{"compound": "BaZnOS (barium zinc oxysulfide)", "space_group": "P3m1, No. 156", "system": "(112̄0)-oriented surface, 8.0 Å film", "method": "PBEsol", "surface electron affinity [eV]": 1.9}
{"compound": "SrNiSeO6", "space_group": "P312", "method": "PBEsol", "remark": "doubtful", "static permittivity": 11}
{"compound": "CoHfMnTi", "space_group": "P4mm, No. 99", "method": "r2SCAN", "net moment [μB/atom]": 0.0}
{"compound": "CrO₁₄P₄V", "space_group": "P1, No. 1", "method": "r²SCAN+U", "hole mass (at 7° from a) [m_e]": 2.5, "hole mass (at 3° from [01−1]) [m_e]": 3.3}
{"compound": "KF", "space_group": "Pm-3m", "system": "(110) surface, 11.2 Å film", "method": "HLE17", "surface ionization energy [eV]": 7.1, "observed": "KF (Fm-3m): surface ionisation energy 10.44 eV (photoelectric threshold)"}
{"compound": "CaMn2As2", "space_group": "P-3m1", "method": "r2SCAN", "quadrupole coupling size (Mn) [MHz]": 9.03, "highest NQR line (Mn) [MHz]": 2.71, "field gradient Vzz (As) [×10²¹ V/m²]": -0.57, "field gradient's asymmetry (As)": 0.00, "quadrupole coupling size (As) [MHz]": 4.30, "highest NQR line (As) [MHz]": 2.15}
{"compound": "Pd3Tl2Se2", "space_group": "R-3m", "system": "neutral Pd vacancy, 28-atom cell", "method": "HSE06", "density of states within about 0.4 eV of the Fermi level [states/eV per atom]": 0.372}
{"compound": "TaReO6", "space_group": "P4/n", "method": "r²SCAN+rVV10", "density [g/cm³]": 7.16, "energy above competing phases [meV/atom]": 13, "cohesive energy [eV/atom]": 6.46}
{"compound": "lautite (AsCuS)", "method": "r2SCAN", "colour CIELAB (L*)": 68, "colour CIELAB (a*)": -3, "colour CIELAB (b*)": -1, "colour CIELAB (C*)": 3}
{"compound": "Ir₃MgY₃Zn₂ (0 1 0)", "space_group": "Amm2, No. 38", "system": "6.1 Å film", "method": "HSE06", "work function [eV]": 3.1}
{"compound": "Al₃AsInP₂Sb", "space_group": "Amm2, No. 38", "method": "r2SCAN", "lowest optical phonon at the zone centre (negative if imaginary) [cm⁻¹]": 39.59}
{"compound": "cubic lutetium pyrogermanate", "method": "Boltzmann equation in r²SCAN", "share of the lattice thermal conductivity that is tunnelling between modes at 300 K by the Boltzmann equation in r2SCAN [%]": 13.55, "ratio of the best direction's lattice thermal conductivity to the worst's at 300 K by the Boltzmann equation in r2SCAN": 1.00, "lattice thermal conductivity in r2SCAN at 300 K in the worst direction [W/(m K)]": 4.69, "mean width of the phonons, as a share of their frequency, at 300 K by the Boltzmann equation in r2SCAN [%]": 2.79, "mean lattice thermal conductivity at 300 K by the Boltzmann equation in r2SCAN [W/(m K)]": 4.69}
{"compound": "AuCl₈H₂Tl", "space_group": "P1̄, No. 2", "method": "r²SCAN+rVV10", "energy of formation [eV/atom]": -0.7}
{"compound": "SiNF", "space_group": "Pmn21", "system": "electrons", "method": "r²SCAN + spin-orbit coupling", "Seebeck coefficient at 300 K (doping 1e+18 per cm³) [μV/K]": -586, "Seebeck coefficient at 300 K (doping 1e+19 per cm³) [μV/K]": -388, "Seebeck coefficient at 300 K (doping 1e+20 per cm³) [μV/K]": -193, "Seebeck coefficient at 300 K (doping 1e+21 per cm³) [μV/K]": -42}
{"compound": "BeCdTe₂", "space_group": "I4̄2d, No. 122", "system": "Cd_Te center, in the growth that favours it most", "method": "r²SCAN+rVV10 with HSE06 band edges", "formation energy with Fermi level at valence band top (charge +2) [eV]": 0.66, "formation energy with Fermi level at valence band top (charge +1) [eV]": 1.56, "formation energy with Fermi level at valence band top (charge 0) [eV]": 2.67, "formation energy with Fermi level at valence band top (charge -1) [eV]": 4.39, "formation energy with Fermi level at valence band top (charge -2) [eV]": 6.74, "formation energy with Fermi level at valence band top (charge -3) [eV]": 10.05}
{"compound": "KCaCoH6", "space_group": "F-43m", "method": "r²SCAN + spin-orbit coupling", "valence split off energy [eV]": 0.10, "valence spin splitting [meV]": 22, "conduction spin splitting [meV]": 0.00}
{"compound": "C13H13N3O5", "space_group": "P-1", "method": "r²SCAN+rVV10", "mean Bader basin volume (C) [Å³]": 9.5, "mean Bader basin volume (H) [Å³]": 5.0, "mean Bader basin volume (O) [Å³]": 16.3, "mean Bader basin volume (N) [Å³]": 11.1}
{"compound": "PtSe₄Ta", "space_group": "P3̄m1, No. 164", "system": "P-3m1 order with 50% unlike pairs", "method": "rev-vdW-DF2", "energy of formation [eV/atom]": -0.5}
{"compound": "Ga4NP2As", "space_group": "Cm", "system": "-1.5% uniaxial strain along [001]", "method": "GFN1-xTB (tight binding)", "energy relative to the unstrained cell [meV/atom]": 1.405, "uniaxial stress, positive in tension [GPa]": -1.466}
{"compound": "Sr₂SiO₄ (strontium orthosilicate)", "space_group": "I4/mmm, No. 139", "method": "HSE06", "remark": "without LO-TO splitting", "top optical phonon [cm-1]": 627}
{"compound": "B₂FeMn", "space_group": "Amm2, No. 38", "system": "+1.5% biaxial strain in the (001) plane", "method": "PBEsol", "volume [Å³/atom]": 8}
{"compound": "CaMg₂", "space_group": "I4/mmm, No. 139", "method": "r2SCAN", "mean interband ε2 from 800 to 2500 nm": 31}
{"compound": "Au₃NpPd₂", "space_group": "Imm2, No. 44", "method": "r2SCAN", "states at the Fermi level per eV per atom of its element (Np 6d)": 0.19, "states at the Fermi level per eV per atom of its element (Np 5f)": 0.17, "states at the Fermi level per eV per atom of its element (Pd 4d)": 0.11, "states at the Fermi level per eV per atom of its element (Au 5d)": 0.037}
{"compound": "NbTa", "space_group": "Fd3̄m, No. 227", "system": "Ti_Nb center, 1 in 16", "method": "HSE06", "substitution energy [eV]": 0.2}
{"compound": "NNb₃Ti₃", "space_group": "Fd3̄m, No. 227", "method": "r2SCAN", "remark": "with most of the surface rearranged", "elongation of the equilibrium shape": 1, "flatness of the equilibrium shape": 1, "mean surface energy of the equilibrium shape [J/m²]": 1.654, "formation energy of a 5 nm particle [eV per atom]": -0.152, "sphericity of the equilibrium shape": 0.96}
{"compound": "Al₃AuY", "space_group": "Pnma, No. 62", "method": "r2SCAN", "calculated band gap with spin-orbit coupling [eV]": 0.00}
{"compound": "KZn4Sb3O12", "space_group": "R3", "method": "r2SCAN", "elastic constant (C15) [GPa]": -10.2}
{"compound": "Cd₃Hg₂S₈Zn₃", "space_group": "P3m1, No. 156", "system": "at 4.5 GPa", "method": "LDA", "volume [Å³/atom]": 21}
{"compound": "Hf₂N₂O", "space_group": "P1, No. 1", "method": "r²SCAN shifted to the HSE06 gap", "onset of direct absorption at 1 per μm [eV]": 3.48, "calculated onset above band gap [eV]": 0.06, "onset of direct absorption at 10 per μm [eV]": 3.77, "direct absorption at 589 nm [per μm]": 0.00, "efficiency of an ideal solar cell 0.5 μm thick by direct absorption [%]": 1.3}
{"compound": "Hf3NiRu2", "space_group": "P4/mmm", "method": "r2SCAN", "states at Fermi level with spin-orbit coupling [per eV per atom]": 0.41, "cohesive energy with spin-orbit coupling [eV/atom]": 6.50}
{"compound": "AlAsTe₂", "space_group": "R3m, No. 160", "method": "PBEsol", "lowest optical phonon at the zone centre (negative if imaginary) [cm⁻¹]": 47.63}
{"compound": "RbCeNiF6", "space_group": "P-31c", "method": "r²SCAN+U shifted to the HSE06 gap", "onset of direct absorption at 1 per μm [eV]": 5.82, "calculated onset above band gap [eV]": 1.53, "onset of direct absorption at 10 per μm [eV]": 6.57, "direct absorption at 589 nm [per μm]": 0.00, "efficiency of an ideal solar cell 0.5 μm thick by direct absorption [%]": 0.0}